Calculations on antifluorite rubidium monoxide with DFT (r2SCAN) yield a magnetic moment of 0.00 μB/formula unit.
With DFT-PBE, we obtain for KBrF4 (I4/mcm) a total spin moment of 0.00 μB per formula unit.
Calculations on skutterudite IrP3 (Im-3) with DFT (r2SCAN) yield a total magnetic moment of 0.00 μB/formula unit.
With DFT-PBEsol, we obtain for Mn2GeMoO7 (Cm, no. 8) (remark: another spin order may be lower) a magnetic moment of 10.00 μB/formula unit.
Calculations on HfTaN3 (Pmm2) with DFT (r2SCAN) yield a total spin moment of 0.00 μB per formula unit.
With DFT (r2SCAN), we obtain for Mn2Ni3As (R-3m, no. 166) a magnetic moment of 9.20 μB per formula unit.
Calculations on Mo3CrC3 (Pmm2) with DFT (r2SCAN) yield a net magnetisation of 0.12 μB per formula unit.
With DFT-PBEsol, we obtain for InNiO3 (R3c) a magnetic moment of 0.61 μB/formula unit.
With DFT (r2SCAN), we obtain for MnCrVS3 (Cc, no. 9) a magnetic moment of 0.00 μB per formula unit.
With DFT (r2SCAN), we obtain for MnRu5Ga6 (Immm, no. 71) a magnetic moment of 0.00 μB per formula unit.
With DFT (r2SCAN), we obtain for ZrTa4B10 (Cmmm, no. 65) a magnetic moment of 0.00 μB per formula unit.
Calculations on Ti2F13 (P-1, no. 2) with r2SCAN+rVV10 yield a total magnetic moment per formula unit of 1.00 μ_B.
With r2SCAN+U, we obtain for HfW4O12 (I4/mmm, no. 139) a total magnetic moment of 0.00 μB per formula unit.
Calculations on CuMg2I5 (P2_1/m, no. 11) with r2SCAN+rVV10 yield a magnetic moment per formula unit of 0.00 μB.
With r2SCAN+rVV10, we obtain for CBi (P2, no. 3) a total spin moment of 0.00 μB per formula unit.
Calculations on LiBiTe2 (P3m1) with rev-vdW-DF2 yield a total magnetic moment of 0.00 μB per formula unit.